Computed values

Formula	Symmetry	Functional	Volumetric mass density [g cm⁻³]	Decomposition energy (negative if stable) [meV per atom]	Cohesive energy (E_coh) [eV/atom]
tetragonal AlGaAg₂S₄	I4̄	r²SCAN	4.28	1	3.77